First-principles data

Mg2Zn15Ga2 (space group R-3m) by r2SCAN → smallest gallium–gallium separation d_min 2.51 Å, smallest zinc–zinc separation d_min 2.54 Å, dNN(Mg–Zn) 2.99 Å
orthorhombic LaTa4Ge2 (space group Cmmm) by r2SCAN → plasma energy 3.89 eV, rms band velocity at the Fermi level 4.45 ×10⁵ m/s, figure of merit ρ0λ 15.5 ×10⁻¹⁶ Ω m², lowest Drude plasma frequency 2.70 eV, highest plasma frequency ωp in any direction 4.72 eV, ρ × λ (best axis) 10.1 ×10⁻¹⁶ Ω m²